orthorhombic TbErAg₂Se₄ (Cmm2), F(Se), Wyckoff 4d, x = 0.2, y = 0, z = 0.72 by HSE06 hybrid DFT (remark: further charges may be stable; 4f levels left out) -> transition level (1+/1−) above E_v 1.79 eV, transition level (1+/1−) below E_c 0.04 eV
zircon-type scandium orthovanadate, Cl(O), Δμ at the growth limit of lowest defect ΔH_f by r²SCAN with HSE06 band edges (remark: further charges may be stable) -> defect formation energy at the valence band maximum (q = +1) -0.62 eV, defect formation energy at the valence band maximum (q = 0) 2.50 eV
monoclinic Na₃Cd₂AsO₆ (C2/m), Li(Cd) by HSE06 hybrid DFT (remark: further charges may be stable) -> acceptor level (0/1−) above E_v 0.62 eV, acceptor level (0/1−) below E_c 2.35 eV
tetragonal LaZnGa₃ (I4mm) by rVV10 -> near-Fermi-level density of states (DOS, window half-width ≈ 0.2 eV) 0.277 states/eV per atom
Co2PtNi (Pmma), at 2 GPa by r2SCAN meta-GGA -> magnetic moment per atom 1.21 μ_B/atom
orthorhombic ZrCo₃Ni₃Si₆ (Cmm2) by MACE-MPA-0 (machine-learned potential) -> max. Γ phonon freq. (computed cell) 430.0 cm^-1, mixing enthalpy with respect to P6/mmm ZrCo₆Si₆ and P6/mmm ZrNi₆Si₆ -6.033 meV per atom
tetragonal TiTa₄Nb₅ (P4/mmm) by r2SCAN meta-GGA -> Drude plasma energy ħΩ_p 5.92 eV, r.m.s. Fermi speed 4.22 ×10⁵ m/s, ρλ 6.42 ×10⁻¹⁶ Ω m², lowest Drude plasma frequency 4.38 eV, largest intraband plasma frequency 6.55 eV, resistivity–mean free path product along the best axis 5.22 ×10⁻¹⁶ Ω m²
tetragonal FeCo₄Ni₄ (I4/mmm) by r2SCAN meta-GGA -> formation energy per atom -0.02 eV/atom